DFT results

1. W2MoCrN4 [#189]: r2SCAN (remark: doubtful) unit cell volume (Z = 3) 232.2 Å³
2. In4AlP3As2 [#44]: LDA unit cell volume 490.5 Å³, number of atoms in the cell 20
3. SrAs2O6 [#162]: HSE06 volume of the unit cell 111.6 Å³, number of formula units Z 1, volume per atom 12.40 Å³
4. Cr3MoFe16Rh4 [#215]: PBEsol (remark: doubtful) volume of the conventional unit cell (24 atoms) 277.2 Å³